Computed values

According to PBEsol+DMFT, rhombohedral Mg2Co3Ga (R-3m, rhombohedral) ((0001)-plane biaxial strain: +2%, cell clamped out of plane) has a Sommerfeld coefficient γ of 103.26 mJ/(mol K²).
According to r2SCAN, monoclinic Zn2MnPd2O8 (C2/m, monoclinic) has a heat capacity C_v at 50 K of 30 J/(mol K), a heat capacity C_v at 100 K of 86 J/(mol K), a heat capacity C_v at 200 K of 182 J/(mol K), a heat capacity C_v at 298 K of 239 J/(mol K), a heat capacity C_v at 600 K of 298 J/(mol K) and a heat capacity C_v at 1000 K of 315 J/(mol K).
At the r2SCAN level, orthorhombic Fe2ZrGa (Pmma, orthorhombic) shows a hull distance of 107 meV atom⁻¹, a cohesive energy E_c of 4.72 eV/atom, a total density of states (TDOS) at E_F of 0.57 per eV per atom, a γ_bare of 5.36 mJ/(mol K²) and a ρ of 7.43 g cm⁻³.
At the r2SCAN level, monoclinic Cs2KFe(CN)6 (P21/c, monoclinic) shows a heat capacity C_v at 50 K of 114 J/(mol K), a heat capacity C_v at 100 K of 181 J/(mol K), a heat capacity C_v at 200 K of 261 J/(mol K), a heat capacity C_v at 298 K of 301 J/(mol K), a heat capacity C_v at 600 K of 342 J/(mol K) and a heat capacity C_v at 1000 K of 368 J/(mol K).
At the r2SCAN level, tetragonal Zr5Ru4Ir (P4/mmm, tetragonal) shows a hull distance of 22 meV atom⁻¹, a cohesive energy E_c of 6.82 eV/atom, a total density of states (TDOS) at E_F of 0.34 per eV per atom, a γ_bare of 8.0 mJ/(mol K²), a ρ of 10.04 g cm⁻³ and an energy of formation including the spin-orbit interaction of -0.747 eV/atom.
According to r2SCAN, orthorhombic NaAuO2 (Cmcm, orthorhombic) has a heat capacity C_v at 50 K of 20.8 J/(mol K), a heat capacity C_v at 100 K of 43.6 J/(mol K), a heat capacity C_v at 200 K of 68.0 J/(mol K), a heat capacity C_v at 298 K of 81.2 J/(mol K), a heat capacity C_v at 600 K of 94.0 J/(mol K) and a heat capacity C_v at 1000 K of 97.6 J/(mol K).
At the r2SCAN level, cubic NiRuAl2 (Fm-3m, cubic) shows a hull distance of 45 meV atom⁻¹, a cohesive energy E_c of 5.27 eV/atom, a total density of states (TDOS) at E_F of 0.40 per eV per atom, a γ_bare of 3.72 mJ/(mol K²) and a ρ of 7.11 g cm⁻³.
According to PBEsol+DMFT, orthorhombic W2Mo5Co (Pmmm, orthorhombic) has a Sommerfeld coefficient γ of 45.176 mJ/(mol K²).
At the r2SCAN level, hexagonal TaAlB4 (P6/mmm, hexagonal) shows a hull distance of 46 meV atom⁻¹, a cohesive energy E_c of 6.43 eV/atom, a total density of states (TDOS) at E_F of 0.12 per eV per atom, a γ_bare of 1.62 mJ/(mol K²), a ρ of 7.89 g cm⁻³ and an energy of formation including the spin-orbit interaction of -0.381 eV/atom.
At the r2SCAN level, triclinic Bi6RuO12 (P-1, triclinic) shows a hull distance of 25 meV atom⁻¹, a cohesive energy E_c of 4.06 eV/atom, a total density of states (TDOS) at E_F of 0.17 per eV per atom, a γ_bare of 7.6 mJ/(mol K²), a ρ of 9.02 g cm⁻³ and an energy of formation including the spin-orbit interaction of -1.067 eV/atom.
According to PBEsol+DMFT, monoclinic Ta3W2Mo (P2/m, monoclinic) has a Sommerfeld coefficient γ of 11.784 mJ/(mol K²).
According to r²SCAN+rVV10, monoclinic La6InTe5 (C2/m, monoclinic) has a hull distance of 0.0 meV atom⁻¹, a cohesive energy E_c of 5.03 eV/atom, a total density of states (TDOS) at E_F of 0.50 per eV per atom, a γ_bare of 14.2 mJ/(mol K²), a ρ of 6.42 g cm⁻³ and an energy of formation including the spin-orbit interaction of -1.648 eV/atom.
According to PBEsol+DMFT, tetragonal Sc4Co3Ge (P4/mmm, tetragonal) has a Sommerfeld coefficient γ of 20.472 mJ/(mol K²).
At the PET-MAD, harmonic, on a structure that the potential relaxed and DFT didn't level, monoclinic Ag2Hg2GeO5 (C2, monoclinic) shows an upper-to-lower edge frequency ratio of the lowest phonon band gap (machine-learning potential, 1 if no gap) of 1.06, a vibrational zero-point energy calculated with a machine learning force field of 50.8 meV atom⁻¹ and a MLIP vibrational entropy S_vib at 298 K of 303 J/(mol K).
According to r2SCAN, Ag2Cr2GeS6 (C2/m) has a S_vib at 50 K of 50 J/(mol K), a S_vib at 100 K of 113 J/(mol K), a S_vib at 200 K of 235 J/(mol K), a S_vib at 298 K of 328 J/(mol K), a S_vib at 600 K of 508 J/(mol K) and a S_vib at 1000 K of 646 J/(mol K).
According to r2SCAN, hexagonal CrCoIr6 (P-6m2, hexagonal) has a hull distance of 57 meV atom⁻¹, a cohesive energy E_c of 6.45 eV/atom, a total density of states (TDOS) at E_F of 0.75 per eV per atom, a γ_bare of 14.16 mJ/(mol K²), a ρ of 19.22 g cm⁻³ and an energy of formation including the spin-orbit interaction of -0.082 eV/atom.
At the r2SCAN level, rhombohedral Ac2IrHg (R-3m, rhombohedral) shows a hull distance of 0.0 meV atom⁻¹, a cohesive energy E_c of 4.35 eV/atom, a total density of states (TDOS) at E_F of 0.82 per eV per atom, a γ_bare of 7.76 mJ/(mol K²), a ρ of 10.6 g cm⁻³ and an energy of formation including the spin-orbit interaction of -0.676 eV/atom.
At the PBEsol+DMFT level, trigonal RhAgPtAl5 (P3m1, trigonal) shows a Sommerfeld coefficient γ of 3.608 mJ/(mol K²).
At the r²SCAN+rVV10 level, a-Si0.62Ca0.38O1.14N0.32 (remark: a learned potential made the glass) shows a vibrational contribution to the entropy at 300 K of 1.90 k_B per atom and a zero-point energy (ZPE) of 91.0 meV atom⁻¹.
At the r²SCAN+rVV10 level, orthorhombic RbLi(NH2)2 (Pnma, orthorhombic) shows a S_vib at 50 K of 14.4 J/(mol K), a S_vib at 100 K of 41.6 J/(mol K), a S_vib at 200 K of 93.6 J/(mol K), a S_vib at 298 K of 136.8 J/(mol K), a S_vib at 600 K of 230.4 J/(mol K) and a S_vib at 1000 K of 308.8 J/(mol K).
At the PBEsol level, cubic Sr2Ir (Fm-3m, cubic) shows a lowest Γ-point phonon frequency excluding acoustic modes (imaginary reported as negative) of 105.8 1/cm, an orientation-averaged linear thermal expansion coefficient α_L(300 K) of 14.55 ppm/K, a Grüneisen parameter at 300 K of 1.345, a C_P(T = 300 K) of 76.41 J/(mol K) and a S(298.15 K) of 142.95 J/(mol K).
At the PBEsol+DMFT level, tetragonal Gd2CoAl4Ge2 (I4/mmm, tetragonal) shows a Sommerfeld coefficient γ of 5.130 mJ/(mol K²).
According to r²SCAN+rVV10, α-Cs3Sb2Cl9 (P-3m1, trigonal) has a S_vib at 50 K of 150 J/(mol K), a S_vib at 100 K of 315 J/(mol K), a S_vib at 200 K of 526 J/(mol K), a S_vib at 298 K of 659 J/(mol K), a S_vib at 600 K of 899 J/(mol K) and a S_vib at 1000 K of 1077 J/(mol K).
At the PBEsol+DMFT level, Hf8NiCo3 (P4/mmm) (+0.75% biaxial strain in the (001) plane) shows a Sommerfeld coefficient γ of 47.92 mJ/(mol K²).